Calculated properties

r2SCAN meta-GGA gives tetragonal BaCu2O2 in I41/amd a vibrational contribution to the free energy at 50 K of 44 meV per atom, a vibrational contribution to the free energy at 100 K of 40 meV per atom, a vibrational contribution to the free energy at 200 K of 20 meV per atom, a vibrational contribution to the free energy at 298 K of -8 meV per atom, a vibrational contribution to the free energy at 600 K of -136 meV per atom and a vibrational contribution to the free energy at 1000 K of -362 meV per atom.
r2SCAN+rVV10 predicts that orthorhombic ZrSnSeS3 in Pmn21 has a vibrational contribution to the free energy at 50 K of 33 meV per atom, a vibrational contribution to the free energy at 100 K of 29 meV per atom, a vibrational contribution to the free energy at 200 K of 10 meV per atom, a vibrational contribution to the free energy at 298 K of -19 meV per atom, a vibrational contribution to the free energy at 600 K of -152 meV per atom and a vibrational contribution to the free energy at 1000 K of -387 meV per atom.
r2SCAN meta-GGA gives rhombohedral Mn3CrS6 in R-3 a vibrational contribution to the free energy at 50 K of 38 meV per atom, a vibrational contribution to the free energy at 100 K of 36 meV per atom, a vibrational contribution to the free energy at 200 K of 21 meV per atom, a vibrational contribution to the free energy at 298 K of -4 meV per atom, a vibrational contribution to the free energy at 600 K of -122 meV per atom and a vibrational contribution to the free energy at 1000 K of -337 meV per atom.
r2SCAN meta-GGA predicts that half-Heusler VCoSn has a vibrational contribution to the free energy at 50 K of 38 meV per atom, a vibrational contribution to the free energy at 100 K of 36 meV per atom, a vibrational contribution to the free energy at 200 K of 21 meV per atom, a vibrational contribution to the free energy at 298 K of -3 meV per atom, a vibrational contribution to the free energy at 600 K of -120 meV per atom and a vibrational contribution to the free energy at 1000 K of -334 meV per atom.
r2SCAN meta-GGA gives orthorhombic NaGaH4 in Cmcm a vibrational contribution to the free energy at 50 K of 133 meV per atom, a vibrational contribution to the free energy at 100 K of 131 meV per atom, a vibrational contribution to the free energy at 200 K of 120 meV per atom, a vibrational contribution to the free energy at 298 K of 103 meV per atom, a vibrational contribution to the free energy at 600 K of 25 meV per atom and a vibrational contribution to the free energy at 1000 K of -123 meV per atom.
r2SCAN meta-GGA gives monoclinic ZrPN3 in C2/c a vibrational contribution to the free energy at 50 K of 95 meV per atom, a vibrational contribution to the free energy at 100 K of 94 meV per atom, a vibrational contribution to the free energy at 200 K of 89 meV per atom, a vibrational contribution to the free energy at 298 K of 78 meV per atom, a vibrational contribution to the free energy at 600 K of 14 meV per atom and a vibrational contribution to the free energy at 1000 K of -122 meV per atom.
r2SCAN+U gives monoclinic MgMnO(PO4) in Cc a vibrational contribution to the free energy at 50 K of 87 meV per atom, a vibrational contribution to the free energy at 100 K of 86 meV per atom, a vibrational contribution to the free energy at 200 K of 79 meV per atom, a vibrational contribution to the free energy at 298 K of 66 meV per atom, a vibrational contribution to the free energy at 600 K of -7 meV per atom and a vibrational contribution to the free energy at 1000 K of -155 meV per atom.
r2SCAN meta-GGA gives triclinic Sr2PtAlO6 in P-1 a vibrational contribution to the free energy at 50 K of 61 meV per atom, a vibrational contribution to the free energy at 100 K of 59 meV per atom, a vibrational contribution to the free energy at 200 K of 49 meV per atom, a vibrational contribution to the free energy at 298 K of 31 meV per atom, a vibrational contribution to the free energy at 600 K of -62 meV per atom and a vibrational contribution to the free energy at 1000 K of -241 meV per atom.
r2SCAN meta-GGA gives TiSn3O8 in Immm a vibrational contribution to the free energy at 50 K of 71 meV per atom, a vibrational contribution to the free energy at 100 K of 70 meV per atom, a vibrational contribution to the free energy at 200 K of 63 meV per atom, a vibrational contribution to the free energy at 298 K of 49 meV per atom, a vibrational contribution to the free energy at 600 K of -30 meV per atom and a vibrational contribution to the free energy at 1000 K of -190 meV per atom.
r2SCAN meta-GGA predicts that hexagonal LiMg(NH3)2(BH4)3 in P63/m has a vibrational contribution to the free energy at 50 K of 217 meV per atom, a vibrational contribution to the free energy at 100 K of 216 meV per atom, a vibrational contribution to the free energy at 200 K of 211 meV per atom, a vibrational contribution to the free energy at 298 K of 201 meV per atom, a vibrational contribution to the free energy at 600 K of 151 meV per atom and a vibrational contribution to the free energy at 1000 K of 49 meV per atom.
r2SCAN meta-GGA predicts that rhombohedral K2Zr(IO3)6 in R-3 has a vibrational contribution to the free energy at 50 K of 61 meV per atom, a vibrational contribution to the free energy at 100 K of 58 meV per atom, a vibrational contribution to the free energy at 200 K of 44 meV per atom, a vibrational contribution to the free energy at 298 K of 22 meV per atom, a vibrational contribution to the free energy at 600 K of -82 meV per atom and a vibrational contribution to the free energy at 1000 K of -275 meV per atom.
r2SCAN+rVV10 gives MgCdGe2As4 in I-4 a vibrational contribution to the free energy at 50 K of 32 meV per atom, a vibrational contribution to the free energy at 100 K of 27 meV per atom, a vibrational contribution to the free energy at 200 K of 7 meV per atom, a vibrational contribution to the free energy at 298 K of -23 meV per atom, a vibrational contribution to the free energy at 600 K of -159 meV per atom and a vibrational contribution to the free energy at 1000 K of -399 meV per atom.